Computed values

At the r2SCAN level, Zr3Nb4Zn2 (I4/mmm) shows a unit cell volume of 338.4 Å³, a number of atoms in the cell of 18 and a volume per atom of 18.80 Å³.